When CaHfGeO5 [C2/c] (+1% biaxial strain in the (001) plane) is calculated with DFT (r2SCAN), the distance from Ca to its farthest first-shell neighbor is 2.759 Å and the lattice strain perpendicular to the (001) planes is -0.735 %.